Calculated properties

InLiO (indium lithium oxide) in P4/mmm, #123 | SevenNet-l3i5 (machine-learned potential) | unit cell volume: 40.37 Å³ | number of formula units Z: 1 | volume per atom: 13.46 Å³